Formula; Space group; System; Theory; Remark; Result
Ba₆AuAs₂P; P2₁/c; -; r2SCAN+rVV10; -; "energy above hull 91 meV/atom; cohesive energy 3.75 eV/atom; density 5.00 g/cm³; formation energy with spin-orbit coupling -1.065 eV/atom"
Hf₄CoC₂; Cmcm; -; DFT-r2SCAN; -; sizes of spin moments (with spin-orbit coupling, Co) 0.67 μB
IrTe7Br7; P-1; -; r2SCAN+rVV10; -; "energy above hull 4 meV/atom; cohesive energy 2.71 eV/atom; density 5.83 g/cm³; formation energy with spin-orbit coupling -0.330 eV/atom"
Cr₃RhAs₄; P2/m; -; DFT-r2SCAN; -; "elastic constant (C11) 177 GPa; elastic constant (C12) 80.5 GPa; elastic constant (C13) 85.4 GPa; elastic constant (C22) 184 GPa; elastic constant (C23) 81.9 GPa; elastic constant (C33) 174 GPa"
Na4Ga3Ge3O12Br; P-43n; at 300 K; DFT-r2SCAN; -; "lattice thermal conductivity 3.2 W/(m K); isotopically pure lattice thermal conductivity 3.3 W/(m K); lattice thermal conductivity in 100 nm grains 2.0 W/(m K); lattice thermal diffusivity 1.7 mm²/s; isochoric heat capacity 1.89 MJ/(m³ K); heat capacity weighted anharmonic linewidth percent of frequency 2.4"
K3PaU2O9; P-3m1; -; DFT-r2SCAN; -; "electron density of states mass 21 m_e; effective density of conduction states at 300 K 2.4e+21 per cm³; distance to the next conduction band of its spin 0.00 eV; hole density of states mass 40 m_e; effective density of valence states at 300 K 6.3e+21 per cm³; distance to the next valence band of its spin 1.68 eV"
ScCd₇; Cmcm; -; DFT-r2SCAN; -; "interband ε2 (3 eV) 16; interband ε2 (5 eV) 2.3"
TaPtAl; F-43m; -; r2SCAN shifted to the HSE06 gap; -; "direct absorption at 589 nm 25 per μm; efficiency of an ideal solar cell 0.5 μm thick by direct absorption 33.0 %"
VTe2; P-3m1; -; vdW-DF2; -; lowest optical phonon at the zone centre (negative if imaginary) 87.00 cm⁻¹
ilmenite-type NiMnO₃; -; -; r2SCAN+U; -; "nearest neighbours (Mn–O) 1.88 Å; nearest neighbours (Ni–O) 1.99 Å"
ZnGaSnSb3; Imm2; holes; r2SCAN + spin-orbit coupling; The undoped crystal's own electrons and holes change the coefficient by 10 μV/K or more up to 10¹⁹ per cm³ at 300 K, up to 10²⁰ at 600 K and up to 10²⁰ at 900 K, and the second set's often at heavier doping and lower temperature too. Those values, of which some even have their sign reversed, hang on the gap, and on giving electrons and holes the same relaxation time. r2SCAN can close a real gap; "highest power factor over relaxation time (with a coefficient of at least 100 microvolt per K, 300 K) 3.4 ×10¹⁰ W/(m K² s); highest power factor over relaxation time (with a coefficient of at least 100 microvolt per K, 600 K) 14 ×10¹⁰ W/(m K² s); highest power factor over relaxation time (with a coefficient of at least 100 microvolt per K, 900 K) 30 ×10¹⁰ W/(m K² s)"
CdF₂(111) on CaF₂(111); -; -; r2SCAN+rVV10 with HSE06 band edges; this method missed its lab check; valence offset (film less substrate) 0.29 eV
largely disordered Zn₃W/a-HfO₂ gate stack, with 4.5 interfacial O atoms per nm²; -; -; r2SCAN with HSE06 band edges; "a learned potential made the glass; doubtful"; hole barrier 3.568 eV
V₂FePt; P4/mmm; -; DFT-r2SCAN; -; formation energy -0.24 eV per atom
KPb₂BiCl₈; P2/m; -; DFT-HSE06; -; "calculated least direct gap 4.12 eV; calculated band gap with spin-orbit coupling 2.71 eV; calculated least direct gap with spin-orbit coupling 3.07 eV"
TiTaAl₂; Cmmm; -; DFT-PBEsol; -; "lowest optical phonon at the zone centre (negative if imaginary) 125.3 cm⁻¹; electron-phonon coupling constant λ 0.448; electrons' mean free path at 300 K 6.617 nm"